Calculated properties

Sr4BrCl7 in P-43m by DFT (PBEsol) -> formation energy per atom -2.54 eV/atom
Ge3MoN4 in P-1 by r2SCAN+rVV10 -> formation energy per atom -0.29 eV/atom